DFT results

At the r²SCAN with HSE06 band edges level, Bi_Ag in Ag1 Bi4 F13 [I-4] (remark: further charges may be stable) shows a ZPL position for hole capture by a center of charge +1 of 3.36 eV, a reorganisation energy λ for hole capture by a centre of charge +1 of 1.69 eV, a mean energy of the phonons coupled to hole capture by a centre of charge +1 of 35 meV, a Huang–Rhys factor (lower bound) for hole capture in the +1 charge state of 49.0, a classical NMP hole-capture barrier (initial charge state +1) of 0.41 eV and an E_em (radiative h⁺ capture, initial charge +1) of 1.67 eV. According to r²SCAN+rVV10 with HSE06 band edges, V_Se in ordered CdTe0.25Se0.75 [P-43m] (remark: further charges may be stable) has a ZPL energy for electron capture by the +1 charge state of 0.87 eV, an average vibrational quantum for electron capture by a centre of charge +1 of 13 meV and a classical nonradiative multiphonon (NMP) barrier for electron capture in charge state +1 of 0.01 eV. According to r²SCAN+rVV10 with HSE06 band edges, F_Se in orthorhombic SiSe2 has a ZPL energy for electron capture by the +1 charge state of 1.48 eV. At the r²SCAN with HSE06 band edges level, N_O in O4 Se1 Te1 [Cc] (Wyck. 4a, frac. coords. 0.19 0.39 0.18) (remark: further charges may be stable) shows a ZPL energy for electron capture by the 0 charge state of 3.30 eV, a d_FC (electron capture, initial charge state 0) of 1.03 eV, an average vibrational quantum for electron capture by a centre of charge 0 of 50 meV, a S (Huang–Rhys, lower bound) for e⁻ capture at q = 0 of 20.5, a classical nonradiative multiphonon (NMP) barrier for electron capture in charge state 0 of 1.25 eV and an emission peak energy for radiative electron capture in charge state 0 of 2.27 eV. At the r²SCAN+rVV10 with HSE06 band edges level, V_Se in 3R-WSe2 [R3m] (Wyck. 3a, frac. coords. 0 0 0.25) shows a ZPL position for hole capture by a center of charge -1 of 1.10 eV, a reorganisation energy λ for hole capture by a centre of charge -1 of 0.12 eV, a mean energy of the phonons coupled to hole capture by a centre of charge -1 of 16 meV, a Huang–Rhys factor (lower bound) for hole capture in the -1 charge state of 7.2, a classical NMP hole-capture barrier (initial charge state -1) of 2.05 eV and an E_em (radiative h⁺ capture, initial charge -1) of 0.98 eV. At the r²SCAN with HSE06 band edges level, C on O's site in ZnWO4 [P2/c] (site 4g at 0.28 0.39 0.06) (remark: further charges may be stable) shows a ZPL energy for electron capture by the +3 charge state of 2.24 eV, a d_FC (electron capture, initial charge state +3) of 1.09 eV, an emission peak energy for radiative electron capture in charge state +3 of 1.15 eV and an emission FWHM at 300 K for electron capture in charge state +3 of 0.65 eV. According to r²SCAN with HSE06 band edges, Li_Mg in ilmenite-type MgSnO3 has a ZPL energy for electron capture by the 0 charge state of 3.09 eV, a d_FC (electron capture, initial charge state 0) of 1.12 eV, an average vibrational quantum for electron capture by a centre of charge 0 of 55 meV, a S (Huang–Rhys, lower bound) for e⁻ capture at q = 0 of 20.2, a classical nonradiative multiphonon (NMP) barrier for electron capture in charge state 0 of 0.88 eV and an emission peak energy for radiative electron capture in charge state 0 of 1.98 eV. According to r²SCAN with HSE06 band edges, P on C's site in Cs2PtC2 [P-3m1] has a ZPL position for hole capture by a center of charge 0 of 1.09 eV, a reorganisation energy λ for hole capture by a centre of charge 0 of 0.37 eV, a mean energy of the phonons coupled to hole capture by a centre of charge 0 of 34 meV, a classical NMP hole-capture barrier (initial charge state 0) of 0.34 eV, an E_em (radiative h⁺ capture, initial charge 0) of 0.71 eV and a PL FWHM (300 K, hole capture, initial charge 0) of 0.35 eV. According to r²SCAN with HSE06 band edges, S vacancy in AcSF [P4/nmm] (remark: further charges may be stable) has a ZPL position for hole capture by a center of charge +1 of 2.46 eV, a reorganisation energy λ for hole capture by a centre of charge +1 of 0.81 eV, a mean energy of the phonons coupled to hole capture by a centre of charge +1 of 21 meV, a Huang–Rhys factor (lower bound) for hole capture in the +1 charge state of 38.0, a classical NMP hole-capture barrier (initial charge state +1) of 0.84 eV and an E_em (radiative h⁺ capture, initial charge +1) of 1.65 eV. At the r²SCAN with HSE06 band edges level, H_i in olivine-type Mg2GeSe4 shows a ZPL position for hole capture by a center of charge -1 of 1.50 eV, a reorganisation energy λ for hole capture by a centre of charge -1 of 0.52 eV, a mean energy of the phonons coupled to hole capture by a centre of charge -1 of 43 meV, a Huang–Rhys factor (lower bound) for hole capture in the -1 charge state of 12.0, a classical NMP hole-capture barrier (initial charge state -1) of 0.45 eV and an E_em (radiative h⁺ capture, initial charge -1) of 0.97 eV. According to r²SCAN with HSE06 band edges, V_Mg in Ag1 Ga1 Mg2 S4 [I-42m] has a ZPL energy for electron capture by the -1 charge state of 1.69 eV, a d_FC (electron capture, initial charge state -1) of 0.36 eV, an average vibrational quantum for electron capture by a centre of charge -1 of 35 meV, a S (Huang–Rhys, lower bound) for e⁻ capture at q = -1 of 10.2, a classical nonradiative multiphonon (NMP) barrier for electron capture in charge state -1 of 1.26 eV and an emission peak energy for radiative electron capture in charge state -1 of 1.34 eV. At the r²SCAN with HSE06 band edges level, V_F in F5 Rh1 Zn1 [C2/c] (Wyckoff 4e, x = 0, y = 0.12, z = 0.25) shows a ZPL position for hole capture by a center of charge -1 of 2.05 eV, a reorganisation energy λ for hole capture by a centre of charge -1 of 0.59 eV, a mean energy of the phonons coupled to hole capture by a centre of charge -1 of 47 meV, a Huang–Rhys factor (lower bound) for hole capture in the -1 charge state of 12.6, a classical NMP hole-capture barrier (initial charge state -1) of 0.90 eV and an E_em (radiative h⁺ capture, initial charge -1) of 1.46 eV. According to r²SCAN with HSE06 band edges, Ga vacancy in InGa7N8 [Cm] (site 2a at 0.09 0 0.67) (remark: further charges may be stable) has a ZPL position for hole capture by a center of charge 0 of 1.55 eV, a reorganisation energy λ for hole capture by a centre of charge 0 of 0.65 eV, a mean energy of the phonons coupled to hole capture by a centre of charge 0 of 65 meV, a Huang–Rhys factor (lower bound) for hole capture in the 0 charge state of 10.1, a classical NMP hole-capture barrier (initial charge state 0) of 0.31 eV and an E_em (radiative h⁺ capture, initial charge 0) of 0.89 eV. At the r²SCAN with HSE06 band edges level, P_Si in C2 N4 Si1 [Pn-3m] (remark: The perfect crystal gains by a distortion that a defect or a carrier set off in another calculation, so it is probably unstable at 0 K, and these numbers are for the undistorted form) shows a ZPL position for hole capture by a center of charge -1 of 3.11 eV, a reorganisation energy λ for hole capture by a centre of charge -1 of 1.43 eV, a mean energy of the phonons coupled to hole capture by a centre of charge -1 of 95 meV, a classical NMP hole-capture barrier (initial charge state -1) of 0.50 eV, an E_em (radiative h⁺ capture, initial charge -1) of 1.68 eV and a PL FWHM (300 K, hole capture, initial charge -1) of 0.89 eV. According to r²SCAN+rVV10 with HSE06 band edges, Cr on Ba's site in hexagonal antiperovskite Ba3SbN [P63/mmc] (remark: further charges may be stable) has a ZPL energy for electron capture by the +1 charge state of 0.73 eV, a d_FC (electron capture, initial charge state +1) of 0.53 eV, an average vibrational quantum for electron capture by a centre of charge +1 of 35 meV and a classical nonradiative multiphonon (NMP) barrier for electron capture in charge state +1 of 0.02 eV. According to r²SCAN with HSE06 band edges, F_O in Al2 B2 Ba1 O7 [R32] (crystallographic site 3b, atomic coordinates (0, 0, 0.5)) has a ZPL position for hole capture by a center of charge -1 of 5.32 eV, a reorganisation energy λ for hole capture by a centre of charge -1 of 1.82 eV, a mean energy of the phonons coupled to hole capture by a centre of charge -1 of 68 meV, a Huang–Rhys factor (lower bound) for hole capture in the -1 charge state of 26.8, a classical NMP hole-capture barrier (initial charge state -1) of 1.68 eV and an E_em (radiative h⁺ capture, initial charge -1) of 3.50 eV.